First-principles data

compound, space group, system, theory, surface electron affinity [eV]
(20-1) CrO6Y2 surface, "C2/c, no. 15", "2 O termination above O, from the bulk band edges", HSE06, 4.7
(001) BrRe3S4 surface, "P21/c, no. 14", "Br termination above S, ReS2 and 2 Re, from the bulk band edges", HSE06, 4.7
(010) Al4O9Sr3 surface, "P-1, no. 2", "O termination above Al, from the bulk band edges", HSE06, 1.8
(100) β-NaFeO2-type MgN2Sn surface, -, 8.9 Å thick film, MS1, 4.3
(001) LaN2OTa surface, "Fmmm, no. 69", "TaON termination above LaN, from the bulk band edges", HSE06, 4.0
(11-20) Al3As5BIn surface, "R3m, no. 160", 7.9 Å thick film, r2SCAN+D3(BJ)-ATM, 4.1
(10-1) C6Cs2FeN6Rb surface, "P21/c, no. 14", "N termination above C, N and N, from the bulk band edges", r2SCAN, 5.9
(010) Ag2CdGeSeTe3 surface, "Cm, no. 8", "AgTe termination above AgTe, from the bulk band edges", HSE06, 5.1
(110) chalcopyrite N2SnZn surface, "I-42d, no. 122", "N2SnZn termination above N2SnZn, from the bulk band edges", r2SCAN, 5.3
(10-12) LaMg2P3Zn surface, "P63/mmc, no. 194", "a half-occupied layer of P termination above Mg, from the bulk band edges", HSE06, 3.9
strontium vanadate fluorapatite (FO12Sr5V3), -, "(0001) face, a half-occupied layer of Sr termination above 3 O, from the bulk band edges", r2SCAN, 1.7
AgGaO2, Pna21, "(100) surface, ending in O over Ga, AgO and AgGaO, from the bulk band edges", HSE06, 5.3
(221) cubic Br3CsGe surface, "Pm-3m, no. 221", "CsBr termination above GeBr2, from the bulk band edges", r2SCAN+rVV10, 3.3
(110) Cu2MgSe4Sn surface, "I-4, no. 82", "Se termination above CuMg, from the bulk band edges", HSE06, 5.2
SnVO(PO4), P-1, "(100) surface, ending in O over Sn, from the bulk band edges", HSE06, 2.9
(010) Cu8O23Sr16 surface, "P-1, no. 2", "O (out of SrO) termination above Cu, Sr (out of SrO), O (out of SrO), O, Sr, O, Sr (out of SrO) and Cu, from the bulk band edges", HSE06, 2.4